DFT results

Crystal  Space group  System  Theory  Result  experiment
Ta2TeS3  Imm2  -  r2SCAN+rVV10  E$_{hull}$ 66 meV/atom; E$_{coh}$ 5.73 eV per atom; density of states at the Fermi level 0.62 per eV per atom; bare Sommerfeld coefficient 8.76 mJ/(mol K²); crystal density 7.49 g/cm^3; heat of formation with spin-orbit effects included -0.995 eV per atom  -
YbPd(CO$_3$)$_2$  P-1  -  r²SCAN  E$_{hull}$ 48 meV/atom; E$_{coh}$ 5.57 eV per atom; density of states at the Fermi level 0.50 per eV per atom; bare Sommerfeld coefficient 11.8 mJ/(mol K²); crystal density 5.51 g/cm^3; heat of formation with spin-orbit effects included -1.724 eV per atom  -
MoNiP(001) surface  Pnma  slab thickness = 10.4 Å  PBEsol+DMFT  γ 6.207 mJ/(mol K²)  -
Li$_2$FeF$_5$  C2/c  -  r2SCAN+U  phonon entropy S$_{ph}$(50 K) 9.6 J/(mol K); phonon entropy S$_{ph}$(100 K) 39.2 J/(mol K); phonon entropy S$_{ph}$(200 K) 110.4 J/(mol K); phonon entropy S$_{ph}$(298 K) 170.4 J/(mol K); phonon entropy S$_{ph}$(600 K) 296.0 J/(mol K); phonon entropy S$_{ph}$(1000 K) 394.4 J/(mol K)  -
Hf$_3$NiPt$_2$Al$_3$  P-62m  -  r²SCAN  E$_{hull}$ 1 meV/atom; E$_{coh}$ 6.07 eV per atom; density of states at the Fermi level 0.20 per eV per atom; bare Sommerfeld coefficient 4.23 mJ/(mol K²); crystal density 11.72 g/cm^3; heat of formation with spin-orbit effects included -0.975 eV per atom  -
In$_8$Ge$_6$BPO$_{28}$  Cm  -  r2SCAN, harmonic  upper-to-lower edge frequency ratio of the lowest phonon band gap (r2SCAN, 1 if no gap) 1.03; zero-point energy (r2SCAN) 75.6 meV/atom; S$_{vib}$(298 K, r2SCAN) 858 J/(mol K)  -
tellurium (Te)  Pnnm  -  r2SCAN+rVV10  E$_{hull}$ 107 meV/atom; E$_{coh}$ 2.40 eV per atom; density of states at the Fermi level 0.48 per eV per atom; bare Sommerfeld coefficient 1.12 mJ/(mol K²); crystal density 6.40 g/cm^3; heat of formation with spin-orbit effects included 0.098 eV per atom  Te (P3121): cohesive energy = 197 kJ/mol (heat of atomisation); Te (amorphous): formation enthalpy = 2.7 kcal/mol (298 K); Te (hexagonal-rhombohedral, metallic, P3121): density = 6.24 g/cm³
Sc$_2$Pt$_9$In  P4/mmm  -  r²SCAN  E$_{hull}$ 3 meV/atom; E$_{coh}$ 6.03 eV per atom; density of states at the Fermi level 0.73 per eV per atom; bare Sommerfeld coefficient 20.8 mJ/(mol K²); crystal density 17.07 g/cm^3; heat of formation with spin-orbit effects included -0.865 eV per atom  -
SrAuP  P-6m2  -  GGA-PBEsol  S at 298.15 K 117.36 J/(mol K)  -
La2RuSn2  C2/m  -  r²SCAN  E$_{hull}$ 76 meV/atom; E$_{coh}$ 4.80 eV per atom; density of states at the Fermi level 0.69 per eV per atom; bare Sommerfeld coefficient 8.15 mJ/(mol K²); crystal density 7.44 g/cm^3; heat of formation with spin-orbit effects included -0.671 eV per atom  -
SnGeSi4  Imm2  -  GGA-PBEsol  lowest zone-centre optic mode frequency (negative when imaginary) 73.30 cm^-1; directionally averaged linear coefficient of thermal expansion (CTE) at room temperature 2.981 ×10⁻⁶ K⁻¹; Grüneisen γ(300 K) 0.440; constant-pressure heat capacity at room temperature 128.46 J/(mol K); S at 298.15 K 155.88 J/(mol K)  -
ordered Zr$_{1.5}$Ti$_{0.5}$Zn  P4/mmm  -  r²SCAN  E$_{hull}$ 18 meV/atom; E$_{coh}$ 4.31 eV per atom; density of states at the Fermi level 0.71 per eV per atom; bare Sommerfeld coefficient 5.04 mJ/(mol K²); crystal density 6.51 g/cm^3  -
Al3GaO6  Cm  -  r²SCAN  directionally averaged linear coefficient of thermal expansion (CTE) at room temperature 4.330 ×10⁻⁶ K⁻¹; Grüneisen γ(300 K) 0.925; constant-pressure heat capacity at room temperature 164.7 J/(mol K); S at 298.15 K 127.3 J/(mol K)  -
La$_4$Sn$_2$O  P2$_1$/m  -  r²SCAN  E$_{hull}$ 46 meV/atom; E$_{coh}$ 5.06 eV per atom; density of states at the Fermi level 0.38 per eV per atom; bare Sommerfeld coefficient 6.23 mJ/(mol K²); crystal density 6.28 g/cm^3; heat of formation with spin-orbit effects included -1.478 eV per atom  -
Ag$_2$TeCl$_6$  R-3  -  r2SCAN+rVV10  constant-volume heat capacity at 50 K 103.5 J/(mol K); constant-volume heat capacity at 100 K 165.6 J/(mol K); constant-volume heat capacity at 200 K 205.2 J/(mol K); constant-volume heat capacity at 298 K 215.1 J/(mol K); constant-volume heat capacity at 600 K 222.3 J/(mol K); constant-volume heat capacity at 1000 K 223.2 J/(mol K)  -
Pt$_4$NiCu$_5$  P4/mmm  (001) in-plane biaxial strain of -1%  PBEsol+DMFT  γ 27.44 mJ/(mol K²)  -